Simulation summary

monoclinic CoSb₂Sr (space group P2₁/m) by r2SCAN+rVV10 => electronic density of states at the Fermi level N(EF) 0.35 per eV per atom
Sc5Ni2Cu (space group I4/mcm) by r2SCAN meta-GGA => electronic density of states at the Fermi level N(EF) 0.90 per eV per atom
rhombohedral Pr₃Pt₂ (space group R3̄) by r2SCAN meta-GGA => electronic density of states at the Fermi level N(EF) 0.91 per eV per atom
rhombohedral B₄CaO₁₂Sc₃ (space group R32) by r2SCAN meta-GGA => electronic density of states at the Fermi level N(EF) 0.35 per eV per atom
orthorhombic GeHfTi₂ (space group Cmcm) by r2SCAN meta-GGA => electronic density of states at the Fermi level N(EF) 0.69 per eV per atom
monoclinic Pd₄PtTa (space group C2/m) by r2SCAN meta-GGA => electronic density of states at the Fermi level N(EF) 0.71 per eV per atom
monoclinic MgSn (space group C2/m) by r2SCAN meta-GGA => electronic density of states at the Fermi level N(EF) 0.37 per eV per atom
monoclinic PtTe₄V (space group P2/m) by r2SCAN+rVV10 => electronic density of states at the Fermi level N(EF) 0.40 per eV per atom
NiBiSb (space group Pmn21) by r2SCAN meta-GGA => electronic density of states at the Fermi level N(EF) 0.46 per eV per atom
orthorhombic Ge₆PdYb₂ (space group Amm2) by r2SCAN meta-GGA => electronic density of states at the Fermi level N(EF) 0.63 per eV per atom
orthorhombic Cu₂SiSr (space group Cmcm) by r2SCAN meta-GGA => electronic density of states at the Fermi level N(EF) 0.46 per eV per atom
orthorhombic BaBi₂CuS₄ (space group Cmcm) by r2SCAN+rVV10 => electronic density of states at the Fermi level N(EF) 0.15 per eV per atom
tetragonal FeNi₂Ti (space group P4/mmm) by r2SCAN meta-GGA => electronic density of states at the Fermi level N(EF) 0.39 per eV per atom
tetragonal InLa₂Mg (space group P4/mmm) by r2SCAN meta-GGA => electronic density of states at the Fermi level N(EF) 0.86 per eV per atom
cubic GeSi₆₄ (space group P4̄3m) by r2SCAN meta-GGA => electronic density of states at the Fermi level N(EF) 0.25 per eV per atom
monoclinic Au₈BiGe₂ (space group C2/m) by r2SCAN meta-GGA => electronic density of states at the Fermi level N(EF) 0.36 per eV per atom
orthorhombic AuPd₄Ti₃ (space group Pmma) by r2SCAN meta-GGA => electronic density of states at the Fermi level N(EF) 0.63 per eV per atom
monoclinic CoMoPt₆ (space group C2/m) by r2SCAN meta-GGA => electronic density of states at the Fermi level N(EF) 0.69 per eV per atom
tetragonal AlCTi₂V (space group P4/mmm) by r2SCAN meta-GGA => electronic density of states at the Fermi level N(EF) 0.26 per eV per atom
trigonal AuCu₂Pt₃ (space group P3̄m1) by r2SCAN meta-GGA => electronic density of states at the Fermi level N(EF) 0.43 per eV per atom
rhombohedral Al₈MgPt₆ (space group R3̄) by r2SCAN meta-GGA => electronic density of states at the Fermi level N(EF) 0.21 per eV per atom
tetragonal Ga₅NiRu₄ (space group P4/mmm) by r2SCAN meta-GGA => electronic density of states at the Fermi level N(EF) 0.72 per eV per atom
orthorhombic CaOs₄Si₂ (space group Cmmm) by r2SCAN meta-GGA => electronic density of states at the Fermi level N(EF) 0.16 per eV per atom
MgPd4Zn2Sn (space group P4/mmm) by r2SCAN meta-GGA => electronic density of states at the Fermi level N(EF) 0.34 per eV per atom
La2TiPt4Si3 (space group P-4m2) by r2SCAN meta-GGA => electronic density of states at the Fermi level N(EF) 0.53 per eV per atom
rhombohedral Cr₃Mn₃S₈ (space group R3̄m) by r2SCAN meta-GGA => electronic density of states at the Fermi level N(EF) 0.24 per eV per atom
BaHfZn4 (space group P6/mmm) by r2SCAN meta-GGA => electronic density of states at the Fermi level N(EF) 0.55 per eV per atom
orthorhombic NiSiTe (space group Pca2₁) by r2SCAN meta-GGA => electronic density of states at the Fermi level N(EF) 0.12 per eV per atom
Ni2TiS3 (space group P21/m) by r2SCAN+rVV10 => electronic density of states at the Fermi level N(EF) 0.45 per eV per atom
trigonal Al₃La₉N₂ (space group P3̄m1) by r2SCAN meta-GGA => electronic density of states at the Fermi level N(EF) 0.60 per eV per atom
Rh2IrPt (space group P4/mmm) by r2SCAN meta-GGA => electronic density of states at the Fermi level N(EF) 1.02 per eV per atom
orthorhombic Ga₄Ir₅Sr₂ (space group Fmmm) by r2SCAN meta-GGA => electronic density of states at the Fermi level N(EF) 0.57 per eV per atom